Simulation summary

We ran DFT-HSE06 on Ho(SO4)F (Pnma) (remark: 4f levels left out) and found that its calculated Eg^dir is 8.29 eV.

When Ag2CuTaS4 (Pmn21) is calculated with r2SCAN+rVV10, the density is 5.75 g/cm^3, the energy relative to competing phases is 44 meV/atom and the cohesion energy is 4.44 eV atom⁻¹.

We ran r2SCAN+U on Nb9WO25 (C2) and found that its plasma frequency ωp is 0.56 eV, its root mean square (RMS) electron velocity on the Fermi surface is 1.04 ×10⁵ m/s, its ρλ is 218 ×10⁻¹⁶ Ω m², its ωp,min is 0.39 eV, its maximum plasma frequency is 0.80 eV and its figure of merit ρλ along the optimal transport axis is 125 ×10⁻¹⁶ Ω m².

When ZrCuAl (P-62m) is calculated with DFT-r2SCAN, the electric field gradient Vzz at Zr is -8.49 ×10²¹ V/m², the EFG asymmetry (Zr) is 0.61, the absolute value of eQV_zz/h at the zirconium nucleus is 36.1 MHz, the position of the highest-frequency peak in the zirconium NQR spectrum is 10.2 MHz, the electric field gradient Vzz at Al is -0.94 ×10²¹ V/m² and the EFG asymmetry (Al) is 0.34.